Computed values

Br2 I1 Ti1 (No. 12) | r2SCAN+U+rVV10 | total spin moment: 0.00 μB per formula unit